We ran DFT (r2SCAN) on Pa2PuS3 [C2/m] and found that its magnetic moment is 0.00 μB/atom.
When Nb2MoRu [P4/mmm] is calculated with TPSS (remark: doubtful), the mean Fermi velocity is 3.810 10⁵ m/s.